We ran r²SCAN with HSE06 band edges on Sb on Ge's site in CdZnGe2P4 [I-4] (site 2d at 0 0.5 0.75, in the growth that favours it most) and found that its defect formation energy at mid-gap is 1.20 eV.

When gallium selenide monolayer contacted by CuZn(110) is calculated with r²SCAN+rVV10 with HSE06 band edges (remark: this method failed a lab check: a barrier's change between two contacts, against spectra), the electron injection barrier is 0.948 eV and the hole injection barrier is 2.04 eV.